Calculated properties

formula, space group, functional, result
HfTa5Mo6, Immm, DFT-r2SCAN, volume of the unit cell 404.5 Å³; number of atoms in the cell 24; volume per atom 16.85 Å³
ScCr2C2, Fddd, DFT-PBE, volume of the unit cell 446.8 Å³; number of atoms in the cell 40; volume per atom 11.17 Å³
La2Ge2Se, R-3m, r2SCAN-L, "conventional cell volume (hexagonal axes, Z = 3) 390.7 Å³"
Zr2N3H2, R-3m, r2SCAN+D4, "unit cell volume (hexagonal axes, 21 atoms) 219.2 Å³"
TlAgHg2Si2O2F12, P1, HSEsol, unit-cell volume (Z = 1) 240.6 Å³; volume per atom 12.03 Å³
MgCdZn4O6, Cm, SevenNet-l3i5 (machine-learned potential), cell volume V 313.7 Å³; number of atoms in the cell 24; volume per atom 13.07 Å³
Au4ZnAl, C2/c, DFT-r2SCAN, cell volume (24 atoms) 409.9 Å³
ordered Si0.25Ge0.75, P-4m2, GFN1-xTB (tight binding), cell volume (4 atoms) 94.88 Å³
antifluorite Na2S, Fm-3m, PET-OMAD-S (machine-learned potential), volume of the unit cell 275.5 Å³; number of formula units Z 4
Tl2NpPuS4, P2/m, r2SCAN+rVV10, unit cell volume (Z = 1) 216.2 Å³; volume per atom 27.02 Å³
Li3Cu2W4O16, P1, r2SCAN+U, unit-cell volume (25 atoms) 275.0 Å³
CdZn4SSe4, I-4m2, DFT-PBEsol, cell volume V 454.7 Å³; number of formula units Z 2
VW, Cmmm, SevenNet-0 (machine-learned potential), cell volume (Z = 2) 59.54 Å³
LiYMo3O8, P3m1, r2SCAN+U, conventional cell volume 160.0 Å³; number of formula units Z 1
MgFePt2, P4/mmm, revTPSS, unit cell volume (4 atoms) 57.90 Å³; volume per atom 14.48 Å³
Ce3Pd3Bi4, I-43d, vdW-DF-cx, unit cell volume 974.0 Å³; number of formula units Z 4; volume per atom 24.35 Å³
Cd5Hg2Se7, R3m, Stillinger-Weber (force field), cell volume V (hexagonal axes) 1168 Å³; number of formula units Z 3
Bi2SO6, Cmce, DFT-PBEsol, conventional cell volume 422.2 Å³; number of formula units Z 4; volume per atom 11.73 Å³
BaPdSe, P213, r2SCANh, cell volume (Z = 4) 324.1 Å³; volume per atom 27.01 Å³
RhAu2Zn5, Fmmm, PET-OMAD-S (machine-learned potential), cell volume V (Z = 4) 457.8 Å³
MnNiSi2, P21, DFT-r2SCAN, cell volume (Z = 2) 90.08 Å³
Ta5Mo4Pt, P4/mmm, DFT-r2SCAN, volume of the unit cell (10 atoms) 167.0 Å³; volume per atom 16.70 Å³
AgAl3Bi2Se2, P-4m2, DFT-HSE06, volume of the conventional unit cell 226.9 Å³; number of atoms in the cell 8
PdCuSn8, C222, DFT-PBE, cell volume 494.3 Å³; number of atoms in the cell 20